Q: What does r2SCAN give for EuO6RaZr2 in P4/mmm?
A: The minimum zirconium–oxygen bond distance d_min is 2.05 Å, the minimum europium–oxygen bond distance d_min is 2.90 Å and the minimum radium–oxygen bond distance d_min is 2.96 Å.

Q: What does r2SCAN give for ScNb3Sn2C2 in P3m1?
A: The minimum niobium–carbon bond distance d_min is 2.20 Å, the minimum scandium–carbon bond distance d_min is 2.27 Å and the minimum niobium–tin bond distance d_min is 2.98 Å.

Task: estimate the r2SCAN+U result for F12K2MoV3 in R-3m.
Answer: minimum vanadium–fluorine bond distance d_min 2.01 Å, minimum molybdenum–fluorine bond distance d_min 2.06 Å and minimum potassium–fluorine bond distance d_min 2.71 Å

Task: estimate the r2SCAN+U result for Ag3MnF8 in C222.
Answer: minimum manganese–fluorine bond distance d_min 1.81 Å and minimum silver–fluorine bond distance d_min 2.15 Å

Q: What does r2SCAN give for Pt13Zn3 in Amm2?
A: The minimum platinum–zinc bond distance d_min is 2.66 Å and the first-neighbor distance r(Pt–Pt) is 2.71 Å.

Task: estimate the r2SCAN result for Co2HoSi2 in I4/mmm.
Answer: minimum cobalt–silicon bond distance d_min 2.25 Å and minimum holmium–silicon bond distance d_min 2.99 Å

Task: estimate the r2SCAN+rVV10 result for C10Cl8 in P2_1/c.
Answer: first-neighbor distance r(C–C) 1.38 Å and minimum carbon–chlorine bond distance d_min 1.71 Å

Q: What does r2SCAN give for Cu3GaSn4Sr2 in P-4m2?
A: The minimum copper–tin bond distance d_min is 2.58 Å, the minimum gallium–tin bond distance d_min is 2.73 Å and the minimum strontium–tin bond distance d_min is 3.42 Å.